DFT results

With DFT-r2SCAN, we obtain for Pt2YZn (No. 62) a Vzz at the Y nucleus of -2.84 ×10²¹ V/m², an EFG asymmetry parameter η at the Y site of 0.06, a Vzz at the Zn nucleus of 5.41 ×10²¹ V/m², an EFG asymmetry parameter η at the Zn site of 0.27, a modulus of the zinc nuclear quadrupole coupling e²Qq/h of 15.9 MHz and a highest nuclear quadrupole resonance frequency of zinc of 4.72 MHz.
With DFT-r2SCAN, we obtain for LaSi3Sr (No. 63) a Vzz at the Sr nucleus of 1.06 ×10²¹ V/m², an EFG asymmetry parameter η at the Sr site of 0.97, a modulus of the strontium nuclear quadrupole coupling e²Qq/h of 7.82 MHz, a highest nuclear quadrupole resonance frequency of strontium of 1.20 MHz, a Vzz at the La nucleus of -0.98 ×10²¹ V/m² and an EFG asymmetry parameter η at the La site of 0.53.
Calculations on AlCuY4 (No. 15) with DFT-r2SCAN yield a Vzz at the Cu nucleus of 5.65 ×10²¹ V/m², an EFG asymmetry parameter η at the Cu site of 0.93, a modulus of the copper nuclear quadrupole coupling e²Qq/h of 30.1 MHz, a highest nuclear quadrupole resonance frequency of copper of 17.1 MHz, a Vzz at the Al nucleus of 2.65 ×10²¹ V/m² and an EFG asymmetry parameter η at the Al site of 0.24.
Calculations on Br4O3Pa2 (No. 12) with r2SCAN+rVV10 yield a Vzz at the Pa nucleus of 53.5 ×10²¹ V/m² and an EFG asymmetry parameter η at the Pa site of 0.78.
With DFT-r2SCAN, we obtain for Mo2GeB (P63/mmc) a Vzz at the Mo nucleus of 1.54 ×10²¹ V/m², an EFG asymmetry parameter η at the Mo site of 0.00, a modulus of the molybdenum nuclear quadrupole coupling e²Qq/h of 0.819 MHz, a highest nuclear quadrupole resonance frequency of molybdenum of 0.246 MHz, a Vzz at the Ge nucleus of -10.2 ×10²¹ V/m² and an EFG asymmetry parameter η at the Ge site of 0.00.
Calculations on Ir3Rh3Zr2 (No. 47) with DFT-r2SCAN yield a Vzz at the Zr nucleus of -1.27 ×10²¹ V/m², an EFG asymmetry parameter η at the Zr site of 0.95, a modulus of the zirconium nuclear quadrupole coupling e²Qq/h of 5.39 MHz and a highest nuclear quadrupole resonance frequency of zirconium of 1.44 MHz.
With r2SCAN+U, we obtain for CdCuF6Zn (No. 15) a Vzz at the Zn nucleus of -2.04 ×10²¹ V/m², an EFG asymmetry parameter η at the Zn site of 0.68, a modulus of the zinc nuclear quadrupole coupling e²Qq/h of 6.01 MHz and a highest nuclear quadrupole resonance frequency of zinc of 1.68 MHz.
Calculations on Sr3CaN2I2 (Cm) with r2SCAN+rVV10 yield a Vzz at the Ca nucleus of 2.77 ×10²¹ V/m², an EFG asymmetry parameter η at the Ca site of 0.01, a modulus of the calcium nuclear quadrupole coupling e²Qq/h of 2.73 MHz and a highest nuclear quadrupole resonance frequency of calcium of 0.585 MHz.